First-principles data

With r2SCAN+rVV10, we obtain for palladium osmium sulfide (PdOsS3) (P6_3/mmc, #194) a volume of the unit cell of 178.1 Å³, a number of atoms in the cell of 10 and a volume per atom of 17.81 Å³. Calculations on Cd1 Se1 Te1 Zn1 (I2_12_12_1, #24) with r2SCAN+D3(BJ)-ATM yield a unit cell volume of 450.9 Å³, a number of formula units Z of 4 and a volume per atom of 28.18 Å³. Calculations on Na2BeF4 (Cmcm) with r²SCAN yield a unit-cell volume of 327.3 Å³ and a number of formula units Z of 4. With r²SCAN, we obtain for thallium mercury sulfide (Tl2Hg3S4) (P-43m, #215) a unit cell volume of 265.9 Å³, a number of atoms in the cell of 9 and a volume per atom of 29.55 Å³. With r²SCAN, we obtain for La2Mg12In7 (P-3) a unit cell volume (Z = 1) of 528.8 Å³ and a volume per atom of 25.18 Å³. Calculations on Fe1 Mg4 Mo5 O30 Sr10 (P-1, #2) with r2SCAN+U yield a unit cell volume of 1234 Å³ and a number of atoms in the cell of 100. With GGA-PBEsol, we obtain for Ta2WMo2 (Fmmm) a cell volume V (Z = 4) of 324.5 Å³ and a volume per atom of 16.23 Å³. Calculations on cesium potassium aluminum phosphide (Cs2KAlP2) (Ibam, #72) with r²SCAN yield a volume of the unit cell of 779.0 Å³, a number of atoms in the cell of 24 and a volume per atom of 32.46 Å³.